Computed values

When ZrSiTe (P4/nmm) is calculated with r2SCAN+SOC (remark: The undoped crystal's own electrons and holes change the coefficient by 10 μV/K or more up to 10²¹ per cm³ at 300 K, up to 10²¹ at 600 K and up to 10²¹ at 900 K, and the second set's often at heavier doping and lower temperature too. Those values, of which some even have their sign reversed, hang on the overlap, and on giving electrons and holes the same relaxation time. r2SCAN can close a real gap. HSE06 gives these bands no gap), the undoped a-axis Seebeck coefficient at 600 K is -7 μV K⁻¹, the undoped c-axis Seebeck coefficient at 300 K is -25 μV K⁻¹, the undoped c-axis Seebeck coefficient at 600 K is -36 μV K⁻¹ and the undoped c-axis Seebeck coefficient at 900 K is -36 μV K⁻¹. We ran DFT-r2SCAN on NbMnCo (Imma) and found that its CIE 1976 lightness is 82, its colour parameter a* is -2, its color parameter b* is 1 and its C* is 2. When HgPbSn2Te4 (P2/m) is calculated with r2SCAN-L (remark: doubtful), the near-Fermi-level density of states (DOS, window half-width ≈ 0.2 eV) is 0.314 states/eV per atom. When C4H8N3O3P (P21) is calculated with r2SCAN+rVV10, the electron effective mass me* along the a direction is 0.90 m0, the effective mass of electrons along the ab-plane normal is 2.0 m0 and the me* along b is 18 m0. We ran r2SCAN+rVV10 on MgCd5Cl12 (C2/m) and found that its valence-band density-of-states effective mass is 19 m0, its VB effective density of states at 300 K is 2.2e+21 cm⁻³ and its energy separation between the two highest valence bands is 0.00 eV. When TiZrS3Se (Cm) is calculated with rVV10 (remark: without LO-TO splitting), the ω_max(Γ) is 320 cm^-1. We ran DFT-r2SCAN on a neutral Ti-site vacancy (V_Ti) in Ba8HfTi7O24 (I4mm) (site 4b at 0 0.5 0.38, Ti-rich) and found that its energy of formation with atoms fixed at their unrelaxed positions is 17.02 eV and its change in total magnetization is 2 Bohr magnetons. When Al7O9N (C2/m) is calculated with DFT-HSE06, the theoretical band gap is 6.26 eV. We ran PBEsol+DMFT at 600 K with a fixed double counting on Nb3Fe8Zn (R3m) and found that its magnetic-ion contribution to the states at the poorer edge of the DMFT gap (0 if there is no gap or a wide band sets it) is 0.00 %. When a (111)-oriented surface of Gd2V2O7 (Fd-3m) (terminated by 3 O, with O beneath) is calculated with DFT-r2SCAN, the electron work function is 5.13 eV. When a C interstitial (C_i) in amorphous AlMgO (atomic ratio Al:Mg:O = 28.6:14.3:57.1) (mean over sites) is calculated with DFT-HSE06 (remark: this method missed its lab check; a learned potential made the glass), the vertical trap level above the valence band edge for q = 0 → +1 is 0.75 eV, the vertical trap depth below the conduction band edge for q = 0 → +1 is 4.43 eV, the vertical trap level above the valence band edge for q = -1 → 0 is 1.64 eV, the vertical trap depth below the conduction band edge for q = -1 → 0 is 3.53 eV, the vertical trap level above the valence band edge for q = -2 → -1 is 2.50 eV and the vertical trap depth below the conduction band edge for q = -2 → -1 is 2.67 eV. When monoclinic lanthanum borate is calculated with DFT-r2SCAN, the r2SCAN band gap before spin-orbit correction is 4.74 eV. We ran DFT-r2SCAN on AlGe (Cmcm) and found that its mass density is 4.21 g/cm³, its formation energy with respect to competing phases is 17 meV atom⁻¹, its cohesive energy Ec is 3.72 eV atom⁻¹ and its density of states at the Fermi level is 0.20 per eV per atom. When InSb2Se (R3m) is calculated with r2SCAN+rVV10, the C_abs/V of a small sphere in water (400–700 nm) is 11 μm²/μm³ and the C_abs/V of a small sphere in water (700–1350 nm) is 4.3 μm²/μm³. We ran DFT-HSE06 on In7Ir9S24 (C2/m) and found that its theoretical band gap is 1.13 eV. When Ca3As2P (P-62m) is calculated with DFT-PBEsol, the near-Fermi-level density of states (DOS, window half-width ≈ 0.4 eV) is 0.114 states/eV per atom, the Hill shear modulus is 33.09 GPa, the E_Hill is 82.18 GPa, the stiffness matrix element C11 is 96.09 GPa, the stiffness matrix element C12 is 37.56 GPa and the stiffness matrix element C13 is 26.92 GPa. When Mg4Co (I4/m) is calculated with HSE12s, the near-Fermi-level density of states (DOS, window half-width ≈ 0.2 eV) is 0.247 states/eV per atom. When La8AgSn2 (C2/m) is calculated with DFT-r2SCAN, the C_abs/V of a small sphere in water (400–700 nm) is 19 μm²/μm³ and the C_abs/V of a small sphere in water (700–1350 nm) is 4.9 μm²/μm³. We ran DFT-r2SCAN on MnRh2Pt (P4/mmm) and found that its C_abs/V of a small sphere in water (400–700 nm) is 11 μm²/μm³ and its C_abs/V of a small sphere in water (700–1350 nm) is 2.6 μm²/μm³. When NaCuIn2Te4 (I-42m) is calculated with DFT-r2SCAN, the mass density is 5.06 g/cm³, the formation energy with respect to competing phases is 40 meV atom⁻¹ and the cohesive energy Ec is 2.88 eV atom⁻¹. We ran DFT-r2SCAN on thulium niobate (C2/c) (remark: 4f levels left out) and found that its energy above the convex hull is 0.0 meV atom⁻¹ and its mass density is 7.61 g/cm³. We ran r2SCAN+rVV10 on P4_12_12 SiO2(101) on a ML ZrS2 substrate (remark: this method missed its lab check) and found that its out-of-plane high-frequency dielectric constant of the film is 2.26. When rhombohedral lanthanum tungsten nitride is calculated with DFT-r2SCAN, the optical dielectric constant is 11.5, the ε_ion is 62.1, the refractive index is 3.39, the Δn is 0.414, the normal-incidence reflectance below the band gap is 0.296 and the electronic polarizability αe is 12.0 Å³ per formula unit. When LiMnCoSn (F-43m) is calculated with DFT-r2SCAN, the heat of formation is -0.13 eV atom⁻¹. We ran r2SCAN+rVV10 on In3GaTe4 (I-42m) and found that its electric field gradient (EFG) Vzz at gallium nuclei is 0.26 ×10²¹ V/m², its (Vxx − Vyy)/Vzz at the Ga site is 0.00, its abs(CQ) for Ga is 1.06 MHz, its highest Ga NQR frequency is 0.529 MHz, its electric field gradient (EFG) Vzz at tellurium nuclei is -25.3 ×10²¹ V/m² and its (Vxx − Vyy)/Vzz at the Te site is 0.56. When a (10-110)-oriented surface of Ca4MgSe5 (R-3m) (Ca4MgSe5-terminated, with Ca4MgSe5 beneath, from the bulk band edges) is calculated with DFT-HSE06, the CBM depth below vacuum is 2.18 eV. When CoS (R3m) is calculated with DFT-r2SCAN, the heat of formation is -0.37 eV atom⁻¹. When CoS (β, P63/mmc) is measured, the formation enthalpy is -19.8 kcal/mol (298 K). When LaCoC (P2_1/c) is calculated with DFT-r2SCAN, the atomic volume is 15.6 A^3/atom. We ran SCAN on a neutral O-site vacancy (V_O) (site 3 of 3) in B-tantalum pentoxide (C2/c) (28-atom cell) and found that its theoretical largest spacing between adjacent energy levels near the Fermi level is 2.160 eV and its theoretical HOMO-LUMO energy gap ΔEHL is 0.724 eV. Experimentally, undoped Ta2O5 (phase not stated) has a band gap of 3.9 eV. We ran r2SCAN+rVV10 on amorphous aluminum phosphorus silicon lanthanum oxide (P/(Al+P+Si+La) = 0.24, Si/(Al+P+Si+La) = 0.13, La/(Al+P+Si+La) = 0.07) (remark: a learned potential made the glass) and found that its mean Born effective charge of aluminum is 2.81 e, its mean Born effective charge of lanthanum is 3.92 e, its mean Born effective charge of oxygen is -1.73 e, its mean Born effective charge of phosphorus is 3.57 e and its mean Born effective charge of silicon is 3.17 e. We ran DFT-r2SCAN on PbHoCuSe3 (Pnma) and found that its me* is 0.60 m0. We ran MACE-MPA-0 (machine-learned potential) on Sb3O4I (P4/mmm) and found that its heat of formation is -1.22 eV atom⁻¹.